| crystal | space group | case | functional | BEEF-vdW energy relative to the mixture of competing phases [meV/atom] |
|---|---|---|---|---|
| ZrVN (zirconium vanadium nitride) | P4/nmm, #129 | compare: mixture | BEEF-vdW against the same mixture relaxed again | -35 |
| HfTa5C5 (hafnium tantalum carbide) | C2/m, #12 | compare: mixture | BEEF-vdW against the same mixture relaxed again | 27 |